DFT results

At the MS0 level, tetragonal BaNi2Ti2O7 (space group I4/mmm, #139) (remark: not the ground state) shows a max. atomic spin moment m_s of 1.701 μ_B. According to r²SCAN0, ErPS4 (space group I41/amd) has a max. atomic spin moment m_s of 2.939 μ_B. At the HSE06 hybrid DFT level, rhombohedral Mo4Se3 (space group R-3m, #166) (on the lattice of Bi4Se3) shows a max. atomic spin moment m_s of 2.739 μ_B. At the HSE06 hybrid DFT level, tetragonal SrCrO2 (space group P4/mmm, #123) (+2% biaxial strain in the (100) plane, other dimensions held) shows a max. atomic spin moment m_s of 3.456 μ_B, a strain energy per atom of 8.387 meV atom⁻¹ and an average in-plane stress (tensile positive) of 4.906 GPa. At the r2SCAN meta-GGA level, BaMo2O4 (space group I41/amd) (on the lattice of CaMo2O4) shows a max. atomic spin moment m_s of 1.530 μ_B. At the DFT (PBEsol) level, trigonal Ce2AgAuGe2 (space group P3m1, #156) (1 + 1 superlattice) shows a max. atomic spin moment m_s of 0.807 μ_B.